{"compound": "Os8Y3B6", "space_group": "Fmmm", "system": "Os-189 Mossbauer data", "method": "r2SCAN", "average isomer shift relative to a ¹⁸⁹Ir source [mm/s]": -0.31}